Calculations on orthorhombic PbIBr [#29] with HSE06+D3 yield a magnetic moment of 0.00 μB per formula unit.

With hybrid DFT (HSE06), we obtain for tetragonal WCrSr2O6 [#87] (remark: other calculations of this phase find no net moment) a magnetic moment of 2.0 μB per formula unit.

Calculations on cubic VK2Br6 [#225] with r2SCAN+SOC (remark: another spin order may be lower) yield a total spin moment of 1.01 μB per formula unit.

With r2SCANh, we obtain for Fe2SiO4 [Pnma] (remark: in its own antiferromagnetic order) a net magnetic moment of 0.00 μB per formula unit.

Calculations on alpha-GaGeTe with DFT (PBEsol) yield a total magnetic moment of 0.00 μB/formula unit.

Calculations on trigonal Ta4Ba5O15 [#164] with DFT (r2SCAN) yield a magnetic moment of 0.00 μB per formula unit.

With DFT (r2SCAN), we obtain for monoclinic PdTb6Se5 [#12] (remark: 4f moments left out) a magnetic moment per formula unit of 0.00 μB.

Calculations on PaFeSb2 [P4/nmm] with r2SCAN+rVV10 (remark: the magnetic order is undecided) yield a net moment of 0.00 μB/formula unit.

Calculations on hexagonal ZnGeN2 [#189] with DFT (r2SCAN) yield a total magnetic moment per formula unit of 0.00 μB.

With hybrid DFT (HSE06), we obtain for anatase (TiO2) a magnetic moment of 0.00 μB per formula unit.

With DFT (r2SCAN), we obtain for trigonal Yb2C [#164] (remark: the magnetic order is undecided) a net moment of 0.00 μB/formula unit.

Calculations on rhombohedral ZnMn2C [#166] with PBEsol+SOC yield a total spin moment per formula unit of 4.19 μB.

With DFT (LDA), we obtain for rhombohedral OsKF6 [#148] (remark: other calculations of this phase find no net moment) a magnetic moment per formula unit of 3.00 μB.

With DFT (r2SCAN), we obtain for hexagonal PdSc6Ge2 [#189] a net magnetic moment of 3.11 μB per formula unit.

Calculations on tetragonal BeYC [#129] with DFT (r2SCAN) yield a total spin moment per formula unit of 0.00 μB.

Calculations on orthorhombic Cd3Y [#63] with DFT (PBEsol) yield a net moment per formula unit of 0.00 μB.

Calculations on orthorhombic Cu3Ti [#59] with DFT (r2SCAN) yield a magnetic moment of 0.00 μB per formula unit.

Calculations on monoclinic CuAg2FeO4 [#10] with DFT (PBEsol) (remark: other calculations of this phase find no net moment) yield a total magnetic moment of 1.15 μB/formula unit.

Calculations on triclinic Rb2Cu3Se4O12 [#2] with r2SCAN+U yield a net magnetic moment of 0.00 μB/formula unit.

Calculations on hexagonal MnB2 [#191] with hybrid DFT (HSE06) (remark: not the ground state) yield a total spin moment per formula unit of 2.93 μB.

With r2SCAN+rVV10, we obtain for tetragonal GaCdAgTe3 [#122] a magnetic moment of 0.00 μB per formula unit.

Calculations on defect chalcopyrite In2HgTe4 with DFT (r2SCAN) yield a net moment of 0.00 μB/formula unit.

Calculations on hexagonal BeNaSb [#187] with HSEsol yield a magnetic moment of 0.00 μB per formula unit.

With r2SCAN+rVV10, we obtain for monoclinic CdLi4Ge2TeSe6 [#9] a total magnetic moment of 0.00 μB/formula unit.

With DFT (r2SCAN), we obtain for tetragonal MnRaPF [#129] a total magnetic moment per formula unit of 0.00 μB.

With DFT (r2SCAN), we obtain for tetragonal AlBeV4Nb2 [#123] a total magnetization per formula unit of 0.00 μ_B.

Calculations on B3Se2S3I [P21/m] with r2SCAN+rVV10 yield a net moment per formula unit of 0.00 μB.

With MS-PBEl, we obtain for TaCoCu2Al4 [P4/mmm] (remark: another spin order may be lower) a magnetic moment of 1.50 μB per formula unit.

Calculations on orthorhombic CoMgPI [#25] with DFT (r2SCAN) (remark: another spin order may be lower) yield a magnetic moment of 2.45 μB/formula unit.

Calculations on MnHgSeTe [Cm] with hybrid DFT (HSE06) yield a total spin moment of 0.00 μB/formula unit.

With DFT (r2SCAN), we obtain for cubic Ga6Fe17Sc6As [#225] a net magnetic moment of 43.57 μB/formula unit.

Calculations on YRh4Cd [P63mc] with DFT (r2SCAN) yield a total spin moment of 0.00 μB/formula unit.